First-principles data

* Rb2Cu3O4 (100) surface (space group C2/m, no. 12): r2SCAN+U surface energy γ 0.18 J/m²
* D019 Ti3In (space group P63/mmc), (0001) surface: DFT (r2SCAN) surface energy γ 1.86 J/m²
* Sc3GeB (100) surface (space group Pm-3m, no. 221): DFT (r2SCAN) surface energy γ 1.37 J/m²
* Hf2TiGa2 (100) surface (space group P4/mbm, no. 127), slab thickness = 3.5 Å: DFT (r2SCAN) surface energy γ 2.26 J/m²
* Cu(CO2)(BF4) (space group C2, no. 5), (110) surface plane: r2SCAN+U+rVV10 surface energy γ 0.06 J/m²
* defect chalcopyrite ZnGa2Te4 (101) surface, different surface termination: r2SCAN+rVV10 surface energy γ 0.57 J/m²
* Ho3Cd8 (11-20) surface (space group R-3m, no. 166): DFT (r2SCAN) surface energy γ 1.02 J/m²
* Cu7Be6 (100) surface (space group P4/m, no. 83): DFT (r2SCAN) surface energy γ 1.98 J/m²
* FeF3 (100) surface (space group Pm-3m, no. 221): r2SCAN+U surface energy γ 0.69 J/m²
* LiGdAg3Ir3(SO4)8 (100) surface (space group C2, no. 5): DFT (r2SCAN) surface energy γ 0.65 J/m²
* Ca6CoPd8Si3 (20-1) surface (space group C2/m, no. 12), non-spin-polarized: DFT-PBEsol surface energy γ 1.19 J/m²
* K2Li2SnTe4 (space group Fmm2), (110) surface, 17.3 Å film: DFT-PBEsol surface energy γ 0.24 J/m²
* Hg3BeTe4 (space group P-43m), (331) surface: r2SCAN+rVV10 surface energy γ 0.38 J/m²
* Li2Sr3Sc2O5S2 (101) surface (space group I4/mmm, no. 139): DFT (r2SCAN) surface energy γ 1.01 J/m²
* ordered Mg0.5Cd0.25Zn0.25S (103) surface (space group I-42m, no. 121): DFT (r2SCAN) surface energy γ 0.74 J/m²
* Li2Hg (11-23) surface (space group P6222, no. 180): DFT (r2SCAN) surface energy γ 0.64 J/m²
* 8H hexagonal BaMnO3 (20-21) surface: r2SCAN+U (remark: may be polar) surface energy γ 0.97 J/m²
* TlSeS (11-1) surface (space group C2/c, no. 15): r2SCAN+rVV10 surface energy γ 0.28 J/m²
* Zr3TaWN3 (001) surface (space group P4/nmm, no. 129): DFT (r2SCAN) surface energy γ 1.50 J/m²
* K2CuNbSe4 (010) surface (space group Fddd, no. 70), slab thickness = 16.7 Å: DFT (LDA) (remark: doubtful: it includes the strain energy of another functional's geometry) surface energy γ 0.27 J/m²
* ErCd3 (110) surface (space group Cmcm, no. 63), Cd-terminated, with Cd and Cd beneath: DFT (r2SCAN) surface energy γ 0.83 J/m²
* Cd3S2Se (010) surface (space group Fdd2, no. 43), slab thickness = 6.3 Å: Stillinger-Weber (force field) surface energy γ 0.85 J/m²
* Tl8ZrTi7W8O40F8 (space group Cm), (010) surface: DFT (r2SCAN) (remark: perhaps lowered by a distortion) surface energy γ 0.71 J/m²
* ordered Ge0.5Si0.5O2 (001) surface (space group P21/c, no. 14), slab thickness = 4.7 Å: rigid-ion Morse (force field) surface energy γ 1.69 J/m²
* Ta4NiB (102) surface (space group P4/nbm, no. 125), non-spin-polarized: DFT (r2SCAN) surface energy γ 3.03 J/m²
* ScSBr (space group R3m), (10-17) surface: r2SCAN+rVV10 (remark: may be polar) surface energy γ 0.53 J/m²
* Zr4N (space group Cmce), (110) surface: DFT (r2SCAN) surface energy γ 2.06 J/m²
* Mn3Fe4 (103) surface (space group I4/mmm, no. 139): DFT (r2SCAN) surface energy γ 2.14 J/m²
* ZrFe6Sn6 (space group P6/mmm), (10-10) surface: DFT (r2SCAN) surface energy γ 1.17 J/m²
* NbWMn4 (10-10) surface (space group P63mc, no. 186): DFT (r2SCAN) surface energy γ 2.38 J/m²
* LiBi3S5 (110) surface (space group C2/m, no. 12): r2SCAN+rVV10 surface energy γ 0.50 J/m²
* BaAl2Se4 (310) surface (space group P4/nbm, no. 125), terminated by 0.5 Se (out of 2 Se), with a half layer of Ba, 0.5 Se (out of 2 Se), a half layer of Al, 1.5 Se (out of 2 Se), a half layer of Ba, 1.5 Se (out of 2 Se) and 2 Al beneath: r2SCAN+rVV10 surface energy γ 0.48 J/m²